Computed values

GFN1-xTB (tight binding) predicts that Sn2Si (space group P-3m1) has a unit cell volume (6 atoms) of 177.8 Å³.

r²SCAN predicts that Au2CdZn3AlGaS8 (space group P1) has a conventional cell volume (16 atoms) of 338.6 Å³.

vdW-DF gives PdAu5Al6 (space group C2/m) a conventional cell volume (Z = 2) of 436.5 Å³.

PET-MAD-S 1.6 (machine-learned potential) gives t-Te a unit cell volume (3 atoms) of 109.6 Å³.

r²SCAN gives LiGe3P3 (space group Pbam) a conventional cell volume (Z = 4) of 576.0 Å³.

LDA gives HfTiO4 (space group I41/amd) a cell volume V of 281.9 Å³ and a number of atoms in the cell of 24.

LDA predicts that BaZnO2 (space group P4/nmm) has a unit cell volume (8 atoms) of 114.6 Å³.

LDA predicts that Cs2Na2HfTe4 (space group C222) has a unit cell volume of 710.6 Å³, a number of formula units Z of 2 and a volume per atom of 39.48 Å³.

r²SCAN gives HfZr2Ni4As4 (space group Pm) a cell volume of 176.1 Å³, a number of atoms in the cell of 11 and a volume per atom of 16.01 Å³.

r2SCAN+rVV10 gives MoS2 (space group P-6m2) a unit-cell volume (9 atoms) of 167.7 Å³.

r²SCAN predicts that marcasite-type FeSe2 (space group Pnnm) has a unit cell volume of 98.67 Å³ and a number of formula units Z of 2.

r²SCAN predicts that Tl6WO12 (space group R-3) has a volume of the conventional unit cell (hexagonal axes) of 778.1 Å³ and a number of atoms in the cell of 57.

r²SCAN predicts that Mn3BN3 (space group P4/mmm) (remark: doubtful) has a unit cell volume of 69.59 Å³ and a number of formula units Z of 1.

HSE06 predicts that TaW4Ru (space group P-3m1) has a unit cell volume of 94.42 Å³ and a number of formula units Z of 1.

r²SCAN predicts that Ca2Sn2SiP (space group P4mm) has a unit cell volume (6 atoms) of 159.4 Å³.

Stillinger-Weber (force field) gives HgZn3Se4 (space group R3m) a volume of the unit cell (hexagonal axes) of 576.4 Å³ and a number of atoms in the cell of 24.

PBEsol predicts that CsTmCdTe3 (space group Cmcm) has a unit-cell volume (Z = 4) of 856.6 Å³.

r2SCAN+rVV10 gives NaSnP (space group P63mc) a conventional cell volume (6 atoms) of 150.4 Å³ and a volume per atom of 25.06 Å³.

PET-OMAD-S (machine-learned potential) gives Na2Cl3 (space group R-3c) a cell volume V (hexagonal axes) of 721.3 Å³, a number of atoms in the cell of 30 and a volume per atom of 24.04 Å³.

PET-OMat-S (machine-learned potential) gives V5Mo4 (space group P-3m1) a volume of the unit cell of 129.5 Å³ and a number of atoms in the cell of 9.

rev-vdW-DF2 predicts that Rb4PtPdF12 (space group R-3m) has a cell volume (hexagonal axes, 54 atoms) of 944.1 Å³.

r²SCAN predicts that Co7H (space group R-3m) has a conventional cell volume (hexagonal axes) of 234.7 Å³ and a number of atoms in the cell of 24.

r2SCAN+SOC predicts that Sn2SiGe2 (space group R3m) has a unit cell volume (hexagonal axes) of 806.8 Å³, a number of formula units Z of 6 and a volume per atom of 26.89 Å³.

LDA predicts that Ti4Si2CN (space group P-3m1) has a unit-cell volume of 96.58 Å³ and a number of atoms in the cell of 8.